Computed values

| Formula | Space group | Theory | Result |
|---|---|---|---|
| SrGeSe2 | Pmc21 | r2SCANh | unit cell volume 210.1 Å³; number of formula units Z 2 |
| C6H14O5 | C2 | PET-OMat-S+D3(BJ) (machine-learned potential) | unit cell volume (50 atoms) 372.6 Å³ |
| NbP₂ | C2/m | HSEsol | unit cell volume (Z = 4) 185.5 Å³; volume per atom 15.46 Å³ |
| Sb₃O₇F | Cmmm | PW91 | unit cell volume (22 atoms) 290.7 Å³ |
| AgAuCuSbSe4 | I-4 | PET-MAD-S 1.6 (machine-learned potential) | unit cell volume (Z = 2) 409.0 Å³ |
| CuVTi₂ | P4₂/mmc | OFR2 | unit cell volume (Z = 2) 113.5 Å³ |
| HfSi₄CGe₄ | R3m | GGA-PBEsol | unit cell volume (hexagonal axes) 562.6 Å³; number of atoms in the cell 30 |
| Sn₄SeTe₃ | P4/mmm | PET-OMAD-S (machine-learned potential) | unit cell volume 239.1 Å³; number of formula units Z 1; volume per atom 29.89 Å³ |
| AlRe₃Y₂ | P6₃/mmc | r²SCAN | unit cell volume (Z = 2) 223.2 Å³ |
| ZrS₂ | P2₁/m | GGA-PBEsol | unit cell volume (Z = 2) 117.9 Å³ |
| HgCs₂Cl₄ | Pnma | r2SCAN+rVV10 | unit cell volume 963.5 Å³; number of atoms in the cell 28 |
| Rh2ZnPdBi8 | I4/mmm | HSE03 | unit cell volume 622.0 Å³; number of atoms in the cell 24 |
| TiBaO₂S | P4/mmm | MACE-MPA-0 (machine-learned potential) | unit cell volume 82.04 Å³; number of formula units Z 1 |
| Ru₄NbHf₅ | P4/mmm | GGA-PBEsol | unit cell volume 170.7 Å³; number of atoms in the cell 10; volume per atom 17.07 Å³ |
| BeCd2HgSe4 | Pmm2 | GGA-PBEsol | unit cell volume (Z = 1) 200.6 Å³ |
| In2TeS | P4/mmm | MACE-MPA-0 (machine-learned potential) | unit cell volume 98.86 Å³; number of atoms in the cell 4 |
| ScB₃N₄ | P3m1 | GGA-PBE | unit cell volume (Z = 1) 61.93 Å³ |
| Sn₂CdZnSb₄ | I-4 | r²SCAN | unit cell volume (16 atoms) 532.2 Å³ |
| B1 BaSe | - | GGA-PBE | unit cell volume 297.5 Å³; number of atoms in the cell 8; volume per atom 37.19 Å³ |
| K3NaSr3Mn12Ga4As14Te2 | P-3m1 | r²SCAN | unit cell volume 971.9 Å³; number of formula units Z 1 |
| TlTa2S4 | Pmc21 | r²SCAN | unit cell volume 317.8 Å³; number of atoms in the cell 14 |
| Cd₂NaCsSb₂ | P-3m1 | HSE | unit cell volume 198.3 Å³; number of formula units Z 1 |
| ordered Sn₀.₅Ge₁.₅Pb₃ | I-4m2 | PET-MAD-S 1.6 (machine-learned potential) | unit cell volume 703.3 Å³; number of atoms in the cell 20 |
| Bi₆NiBr | Cm | r2SCAN+rVV10 | unit cell volume 1010 Å³; number of formula units Z 4 |